## Nb5Mn4Fe (P4/mmm)
r2SCAN results
L*: 83
color coordinate a*: 0.00
b* coordinate in CIELAB colour space: 1
chroma C*: 2

## Zn5Ir6Nb (Cmmm)
r2SCAN results
L*: 76
color coordinate a*: 0.00
b* coordinate in CIELAB colour space: -3
chroma C*: 3

## Mo2W3Ta2 (C2/m)
r2SCAN results
L*: 79
color coordinate a*: 2
b* coordinate in CIELAB colour space: 2
chroma C*: 3

## Co5LiS8 (F-43m)
r2SCAN results
L*: 67
color coordinate a*: 0.00
b* coordinate in CIELAB colour space: -3
chroma C*: 3

## CuSrS2 (P4/nmm)
r2SCAN results
L*: 44
color coordinate a*: 7
b* coordinate in CIELAB colour space: 3
chroma C*: 7

## PtCa2 (P-62m)
r2SCAN results
L*: 81
color coordinate a*: -4
b* coordinate in CIELAB colour space: 23
chroma C*: 23

## YTe5 (Cmcm)
r²SCAN+rVV10 results
L*: 75
color coordinate a*: 0.00
b* coordinate in CIELAB colour space: 14
chroma C*: 14

## LaCuAuIn (F-43m)
r2SCAN results
L*: 83
color coordinate a*: -3
b* coordinate in CIELAB colour space: 25
chroma C*: 25